Simulation summary

PBEsol gives HfZr₂CN₂ (#139) a unit-cell volume of 143.5 Å³, a number of formula units Z of 2 and a volume per atom of 11.96 Å³.